First-principles data

compound, space group, system, method, remark, result
TlGdS2, R-3m, -, r2SCAN+rVV10, -, mean on site force constant (Tl) 26 N/m; mean on site force constant (Gd) 131 N/m; mean on site force constant (S) 86 N/m
Tl3IrF6, Immm, Mössbauer hyperfine parameters of 193Ir, r2SCAN meta-GGA, -, isomer shift against Ir metal (Ir) -3.01 mm/s
Cd5(BO3)3F, Cm, -, r2SCAN meta-GGA, -, bulk modulus 112 GPa
Na2Mg2NiH6, Pnma, "Mg vacancy, in equilibrium with the phases into which the crystal would decompose", r2SCAN with HSE06 band edges, further charges may be stable, formation energy with Fermi level at valence band top (charge -1) 2.98 eV; formation energy with Fermi level at valence band top (charge -2) 4.35 eV
La2Ag3ZnGa4, P-4m2, -, r2SCAN meta-GGA, -, absorption of a small sphere in water (400 to 700 nm) 21 μm²/μm³; absorption of a small sphere in water (700 to 1350 nm) 6.2 μm²/μm³
IBr3, P-1, P = 3 GPa, DFT-LDA, -, hole mass (harmonic mean over directions) 1.641 m_e
MnV2O4, Fd-3m, -, RPBE, -, isotropic shear modulus 30.7 GPa; isotropic Young's modulus 86.4 GPa; isotropic Poisson's ratio 0.407; elastic constant C11 181 GPa; elastic constant C12 143 GPa; elastic constant C13 143 GPa
Rh5AuZn6, Immm, -, r2SCAN meta-GGA, -, states at the Fermi level 0.37 per eV per atom
Sr3ZnGa, Cmcm, -, r2SCAN+rVV10, -, wavelength (dip in reflectance) 510 nm; reflectance (dip in reflectance) 53 %
ZrTiGe, P4/nmm, -, DFT-LDA, -, theoretical band gap 0.00 eV
TaNi4Ir, F-43m, -, r2SCAN + spin-orbit coupling, -, "orbital moments (spins along a, Ta) 0.003 μB; orbital moments (spins along a, Ni) 0.010 μB; orbital moments (spins along a, Ir) 0.075 μB"
BaTaVO6, P3, free carriers (electrons), r2SCAN + spin-orbit coupling, "The electrons are so heavy that they may hop rather than move in bands, which the calculation assumes", Seebeck coefficient at 300 K (doping 1e+18 per cm³) -787 μV/K; Seebeck coefficient at 300 K (doping 1e+19 per cm³) -589 μV/K; Seebeck coefficient at 300 K (doping 1e+20 per cm³) -391 μV/K; Seebeck coefficient at 300 K (doping 1e+21 per cm³) -196 μV/K